CsTmZnTe3 (Cmcm, no. 63), Zr dopant on a Tm site; r2SCAN+rVV10 with HSE06 band edges; N_unpaired (excluding 4f, q = +1): 0.00; N_unpaired (excluding 4f, q = 0): 1; N_unpaired (excluding 4f, q = -1): 2